DFT results

Within r2SCAN+rVV10, rhombohedral Y8GeP3Te4 in R-3m is found to have a dNN(Y–P) of 2.82 Å, a dNN(Y–Ge) of 2.84 Å and a dNN(Y–Te) of 3.11 Å.

EuCu4Al8 in I4/mmm was studied in r2SCAN, where its minimum Cu–Cu interatomic distance equals 2.55 Å, its dNN(Cu–Al) equals 2.56 Å, its minimum Al–Al interatomic distance equals 2.67 Å and its dNN(Eu–Al) equals 3.06 Å.

Within r2SCAN+rVV10, monoclinic K2NaBP2 in C2/m is found to have a dNN(B–P) of 1.77 Å, a dNN(Na–P) of 2.87 Å and a dNN(K–B) of 3.12 Å.

trigonal LaRhPtIn in P-3m1 was studied in r2SCAN, where its dNN(Rh–In) equals 2.75 Å, its dNN(Pt–In) equals 2.76 Å and its dNN(La–Rh) equals 2.99 Å.